tetragonal AgRuLa2N (space group P4/mmm)
functional: r2SCAN
DOS at the Fermi level: 0.38 per eV per atom

orthorhombic Zn8Au2Mn (space group Immm)
functional: r2SCAN
DOS at the Fermi level: 0.28 per eV per atom